With PBEsol, we obtain for TiAu4Zn3 [I4/mmm, No. 139] (remark: doubtful) a mean density of states in a window of roughly ±0.4 eV centred on EF of 0.470 states/eV per atom, a highest spin magnetic moment among all atomic sites of 0.687 μB and a ΔE vs. P4/mmm order of 25.70 meV per atom.
With r²SCAN, we obtain for the (1 1 0) surface of Y4C5 [Pbam, No. 55] an E_vac − EF of 3.55 eV.
Calculations on Rb2TlVCl6 [P2_1/m, No. 11] with r2SCAN+U+rVV10 yield a computed energy band gap of 1.62 eV.
Calculations on Br on Se's site in BiAl2Se4 [P4/nnc] with r2SCAN+rVV10 with HSE06 band edges yield an emission linewidth at 300 K for hole capture by the 0 charge state of 0.47 eV.